At the DFT (r2SCAN) level, Zr₂Ti₃Bi₂ (#12) shows a magnetic moment of 0.0 μB per atom.